DFT results

According to HSE06+D3(BJ), trigonal hafnium titanium selenide HfTi$_{2}$Se$_{6}$ (space group P-31c) (remark: doubtful: it includes the strain energy of another functional's geometry) has an E$_{form}$ of -1.34 eV atom⁻¹.
According to r2SCAN+U, rhombohedral nickel chromium oxide NiCr$_{15}$O$_{24}$ (space group R3) has an E$_{form}$ of -2.28 eV atom⁻¹.